Computed values

non-crystalline Ge39Se40Te21 | r²SCAN with HSE06's shift (remark: a learned potential made the glass; this method failed a lab check: Tauc gap, between like materials) | calculated Tauc optical gap: 0.893 eV
K2SnS6O21 (space group P-3) | r²SCAN shifted to the HSE06 gap | direct absorption onset at α = 1 μm⁻¹: 5.87 eV | calculated absorption threshold measured from the band-gap energy: 0.10 eV | direct absorption onset at α = 10 μm⁻¹: 7.27 eV | direct contribution to the absorption coefficient at 589 nm: 0.00 per μm | limiting efficiency of a 0.5-micrometre-thick solar cell based on the direct absorption spectrum: 0.0 %
Sr2Pt3Zn6 (space group P-62m) | r2SCAN | heat of formation: -0.6 eV/atom
BaCu2(AsO4)2 (space group P21/c) | r2SCAN | maximum local moment m_max: 0.69 μ_B | saturation magnetic polarisation J_s: 0.00 T | FM stabilisation energy against the most favourable competing order: -13 meV per magnetic atom